Simulation summary

Q: What does r²SCAN give for Ti$_{5}$Ge$_{4}$ (titanium germanide) (space group Pnma, No. 62)?
A: The elastic constant (C44) is 100 GPa, the elastic constant (C55) is 83.3 GPa and the elastic constant (C66) is 69.1 GPa.

Task: estimate the r²SCAN result for CuInHfSe3 (space group P21/m).
Answer: elastic constant (C11) 40.4 GPa, elastic constant (C12) 16.7 GPa, elastic constant (C13) 32.3 GPa, elastic constant (C22) 96.7 GPa, elastic constant (C23) 24.8 GPa and elastic constant (C33) 70.6 GPa